DFT results

| crystal | symmetry | case | functional | share of the lattice thermal conductivity that is tunnelling between modes at 300 K by the Boltzmann equation in a learned potential [%] | share of the heat-carrying phonons' scattering that is by four-phonon collisions at 300 K by the Boltzmann equation in a learned potential [%] | free path beyond which half of the heat is carried at 300 K by the Boltzmann equation in a learned potential [nm] | lattice thermal conductivity along a at 300 K by the Boltzmann equation in a learned potential [W/(m K)] | lattice thermal conductivity along b at 300 K by the Boltzmann equation in a learned potential [W/(m K)] | lattice thermal conductivity along c at 300 K by the Boltzmann equation in a learned potential [W/(m K)] |
|---|---|---|---|---|---|---|---|---|---|
| monoclinic Cu$_{2}$Ta$_{4}$O$_{11}$ | C2/c, #15 | temperature: 300 | Boltzmann equation in PET-MAD, on a structure that the potential relaxed and DFT didn't | 42.95 | 9.6 | 2.2 | 1.41 | 1.49 | 1.95 |